Calculated properties

formula	symmetry	system	functional	remark	result
trigonal LiLuCu2As2	P-3m1	-	DFT (r2SCAN)	-	occupied As 4s band center relative to the Fermi level -12.25 eV; As 4p orbital occupancy per atom 4.2; occupied As 4p band center relative to the Fermi level -4.17 eV
orthorhombic Sr3Pd4Ge4	Immm	-	DFT (r2SCAN)	-	CIELAB lightness 79; a* coordinate in CIELAB color space -3; yellowness (b*) 10; chroma in the CIE L*a*b* colour space 11
α-quartz GeO2	P3121	vacancy of O next to interstitial H	PBE0	v_O–H_i(+3) may not be converged	binding energy E_b for V_{O}^{••} + H_{i}^{•} → (V_{O}–H_{i})^{•••} (isolated defects minus complex) -0.78 eV
monoclinic HoNi2B2	C2/c	-	DFT (r2SCAN)	-	unscreened plasma energy of the conduction electrons 3.50 eV; minimum unscreened plasma energy over polarizations 2.67 eV; lowest plasmon energy 17.01 eV; −ε_1/ε_2 at 633 nm 0.06; solar absorptance of an opaque sample 44 %; luminous transmittance T_lum for a 10 nm thin film 29 %
orthorhombic TaAlB	Cmcm	-	DFT (r2SCAN)	-	computed E_g 0.00 eV
rhombohedral LaPtCl	R-3m	-	r2SCAN+rVV10	-	binding energy per atom relative to free atoms (SOC included) 5.51 eV per atom
orthorhombic BeZnGa4SnGeP8	Pmn21	-	DFT (r2SCAN)	-	bulk elastic modulus 84 GPa
TlAg4Se3	P4/mmm	-	r2SCAN+rVV10	-	magnetic moment per atom 0.00 μB per atom
orthorhombic Sr3Ca4Sn4	Immm	-	r2SCAN shifted to the HSE06 gap + SOC	-	computed offset of the absorption onset above the band gap 0.29 eV; direct absorption onset at α = 10 μm⁻¹ 1.29 eV; absorption coefficient at 589 nm from direct transitions 52 per μm; η_max of an ideal 0.5 μm thick solar cell (direct transitions only) 3.8 %
triclinic C3H3N7S3	P-1	-	PBEsol+D3	doubtful	electron band mass 1.63 mₑ
monoclinic Rb3PuBr6	P21/c	-	r2SCAN+U	-	computed E_g 2.03 eV
HfIrIn5	P4/mmm	-	PET-OMat-S (machine-learned potential)	-	G_H 30.09 GPa; Young's modulus (Voigt–Reuss–Hill average) 80.62 GPa; elastic tensor component C11 138.0 GPa; elastic tensor component C12 46.19 GPa; elastic tensor component C13 68.49 GPa; elastic tensor component C33 111.0 GPa
monoclinic Nb4W4Mo3	C2/m	-	DFT (r2SCAN)	-	formation energy -0.07 eV per atom
orthorhombic tin(II) selenide	Pnma	-	rVV10	-	softest optical mode frequency at q = 0 (negative if unstable) 23.85 cm-1
monoclinic WSb2S (110)	C2/m	t_film = 12.5 Å	hybrid DFT (HSE06)	-	surface EA 4.49 eV
tetragonal Ti4CrAl3	P4/mmm	-	DFT (r2SCAN)	-	bare plasma frequency ω_pl 2.98 eV; v_F,rms 2.95 ×10⁵ m/s; figure of merit ρ_0λ 17.8 ×10⁻¹⁶ Ω m²; minimum unscreened plasma frequency 1.20 eV; largest principal value of ω_p 3.55 eV; resistivity × MFP along the best axis 12.7 ×10⁻¹⁶ Ω m²
orthorhombic Fe2Co5Ge	Pbam	-	DFT (r2SCAN)	-	minimum iron–cobalt bond distance d_min 2.39 Å; minimum cobalt–germanium bond distance d_min 2.42 Å; Co–Co nearest-neighbor distance 2.43 Å
orthorhombic BaSc2S4	Pnma	-	r2SCAN + SOC	-	Seebeck coefficient along a at zero doping and T = 900 K 264 uV/K; Seebeck coefficient along b at zero doping and T = 900 K -588 uV/K; Seebeck tensor component S_cc at 900 K without doping -261 uV/K
tetragonal WPt6Au	P4/mmm	-	DFT (r2SCAN)	-	EFG asymmetry parameter η at the W site 0.00
trigonal SrInO6I	P312	same cell size and shape as RaInO6I	GAM	-	softest optical mode frequency at q = 0 (negative if unstable) 67.21 cm-1; average electronic part of the relative permittivity 3.256; directionally averaged long-wavelength refractive index 1.804
Al5P2AsSb2	R3m	R3m order with 43% unlike pairs	N12	doubtful: it includes the strain energy of another functional's geometry	energy per atom referenced to the R3m-ordered phase with 29% unlike pairs 1.647 meV/atom
tetragonal CuGa5S8	P-42m	hole carriers	r2SCAN + SOC	-	Seebeck coefficient (1e+18 cm⁻³ doping, 900 K) 772 uV/K; Seebeck coefficient (1e+19 cm⁻³ doping, 900 K) 584 uV/K; Seebeck coefficient (1e+20 cm⁻³ doping, 900 K) 385 uV/K; Seebeck coefficient (1e+21 cm⁻³ doping, 900 K) 185 uV/K
1L-PtS2/1L-PtTe2	-	-	r2SCAN+rVV10 with HSE06 band edges	this method failed a lab check: barrier for holes	valence band lineup (PtTe2 measured from PtS2) 2.16 eV
monoclinic C5H7N3O3	P21/c	pressurized to 4 GPa	optB88-vdW	-	computed lowest direct band-gap energy E_dir 1.769 eV